Simulation summary

crystal	space group	system	theory	remark	result
ZrS2I2	P-1	+0.5% biaxial strain in the (001) plane	rev-vdW-DF2	-	volume 31 Å³ per atom
trigonal Sn4HfS4Se6	P3m1, trigonal	-	r2SCAN+D3(BJ)	without LO-TO splitting	top optical phonon 332 cm⁻¹
trigonal YZn2Ge2	P-3m1, trigonal	-	DFT-r2SCAN	-	density of states within about 0.2 eV of the Fermi level 0.380 states/eV per atom; Drude plasma energy (mean over directions) 5.294 eV; Drude plasma energy (in the basal plane) 5.184 eV; Drude plasma energy (along c) 5.506 eV; resistivity times mean free path, ρλ (mean over directions) 14.10 10⁻¹⁶ Ω m²; resistivity times mean free path, ρλ (in the basal plane) 14.53 10⁻¹⁶ Ω m²
orthorhombic SnCd2Te3	Ama2, orthorhombic	-	DFT-PBEsol	-	shear modulus (Hill average) 24.19 GPa; Young's modulus (Hill average) 62.91 GPa; Poisson's ratio (Hill average) 0.300; longitudinal speed of sound in a polycrystal 3.447 km/s; transverse speed of sound in a polycrystal 1.842 km/s; elastic Debye temperature 201.3 K
orthorhombic Mg3Pd3Zn2	Immm, orthorhombic	-	DFT-r2SCAN	-	mean Bader basin volume (Mg) 5.6 Å³; mean Bader basin volume (Pd) 25.0 Å³; mean Bader basin volume (Zn) 15.6 Å³
triclinic U4RuPt	P1, triclinic	-	DFT-r2SCAN	-	nearest neighbours (U–U) 2.56 Å; nearest neighbours (U–Ru) 2.70 Å; nearest neighbours (Ru–Pt) 2.81 Å
ZrTeSeS	P21/m	-	DFT-HSE06	-	theoretical layer band gap 0.49 eV
triclinic C8H20N2O4	P-1, triclinic	-	r2SCAN+rVV10	-	electron density of states mass 11 m_e; effective density of conduction states at 300 K 8.7e+20 per cm³; distance to the next conduction band 0.00 eV; hole mass 35 m_e; hole density of states mass 18 m_e; effective density of valence states at 300 K 2e+21 per cm³
Sr2Ca3Ni2	C2/m	on the lattice of Sr2Ca3Pt2	DFT-PBEsol	-	bulk modulus 25 GPa
tetragonal BaPtGe2Si	I4mm, tetragonal	-	DFT-r2SCAN	-	mean Bader charge (Ba) 1.26 e; mean Bader charge (Pt) -1.19 e; mean Bader charge (Ge) -0.01 e; mean Bader charge (Si) -0.05 e
orthorhombic K2Y2Sb2S9	Pba2, orthorhombic	-	DFT-r2SCAN	-	field gradient Vzz (K) 0.37 ×10²¹ V/m²; field gradient's asymmetry (K) 1; quadrupole coupling size (K) 0.544 MHz; highest NQR line (K) 0.314 MHz; field gradient Vzz (Y) 2.24 ×10²¹ V/m²; field gradient's asymmetry (Y) 0.64
tetragonal SrAlBi2	P4/mmm, tetragonal	-	DFT (LDA)	-	energy of formation -0.4 eV per atom